Computed values

According to HSE06 hybrid DFT, HgMg4Se2Te3 [R3m, No. 160] has a unit cell volume (hexagonal axes) of 933.2 Å³ and a number of formula units Z of 3.
At the r2SCAN meta-GGA level, BaAl2O3(TeO3) [P1, No. 1] shows a unit cell volume of 166.0 Å³ and a number of formula units Z of 1.
At the r2SCAN meta-GGA level, PtCuAg2 [P4mm] shows a unit cell volume (Z = 1) of 61.02 Å³.
According to r²SCAN+rVV10, CsRb4K3I8 [R-3m, No. 166] has a unit cell volume (hexagonal axes, 48 atoms) of 2287 Å³.
At the r2SCAN meta-GGA level, Ta2Ru3Te [I4/mmm, No. 139] shows a unit cell volume of 478.1 Å³ and a number of atoms in the cell of 24.
At the r²SCAN+U+rVV10 level, FrFeCl3 [C2/c, No. 15] shows a unit cell volume (20 atoms) of 556.2 Å³ and a volume per atom of 27.81 Å³.
At the GGA-PBEsol level, KYTe2 [P-3m1, No. 164] shows a unit cell volume (4 atoms) of 138.5 Å³ and a volume per atom of 34.62 Å³.
According to DFT-LDA, K2Li2SSe [P4mm] has a unit cell volume of 127.3 Å³ and a number of atoms in the cell of 6.
According to r²SCAN+rVV10, Ba2Sr3Sb4 [P21/c, No. 14] has a unit cell volume of 665.6 Å³, a number of atoms in the cell of 18 and a volume per atom of 36.98 Å³.
According to r2SCAN meta-GGA, Mg2OsN4 [I-42d, No. 122] has a unit cell volume (28 atoms) of 383.9 Å³ and a volume per atom of 13.71 Å³.
At the r2SCAN meta-GGA level, CsK5F6 [C2/m, No. 12] shows a unit cell volume of 485.0 Å³ and a number of formula units Z of 2.
At the LAK level, Ta3MoN4 [P-6m2, No. 187] shows a unit cell volume (Z = 1) of 87.32 Å³.
According to SevenNet-0 (machine-learned potential), Bi [Pnma, No. 62] (remark: doubtful) has a unit cell volume of 141.1 Å³ and a number of atoms in the cell of 4.
According to PET-OMat-S+D3(BJ) (machine-learned potential), ZrS2 [P-3m1, No. 164] has a unit cell volume of 65.47 Å³, a number of formula units Z of 1 and a volume per atom of 21.82 Å³.
According to r2SCAN meta-GGA, BePN2 [P21/c, No. 14] has a unit cell volume of 144.5 Å³ and a number of atoms in the cell of 16.
According to GGA-PBE, Ba2ScTaS6 [R-3, No. 148] has a unit cell volume (hexagonal axes, Z = 3) of 729.0 Å³.
At the SevenNet-0+D3(BJ) (machine-learned potential) level, Be2Sn2P3As [C2, No. 5] shows a unit cell volume of 318.0 Å³, a number of formula units Z of 2 and a volume per atom of 19.88 Å³.
At the optB88-vdW level, AsP [P-3m1] shows a unit cell volume (4 atoms) of 96.79 Å³.
At the GGA-PBE level, AuCuHgI4 [P222, No. 16] shows a unit cell volume of 262.7 Å³, a number of atoms in the cell of 7 and a volume per atom of 37.53 Å³.
According to GGA-PBE, osbornite (TiN) has a unit cell volume of 76.92 Å³ and a number of formula units Z of 4.
At the PET-OMat-S (machine-learned potential) level, Ti3Ru [Immm, No. 71] shows a unit cell volume (Z = 2) of 126.1 Å³.
At the PET-OMat-S+D3(BJ) (machine-learned potential) level, Zn3CdS4 [P-43m] shows a unit cell volume (8 atoms) of 166.3 Å³.
According to r²SCAN+rVV10, PNO5 [Pmna, No. 53] has a unit cell volume of 371.3 Å³, a number of formula units Z of 4 and a volume per atom of 13.26 Å³.
According to r²SCAN+U, K2CeMnO4 [P2/c, No. 13] has a unit cell volume (Z = 2) of 247.0 Å³.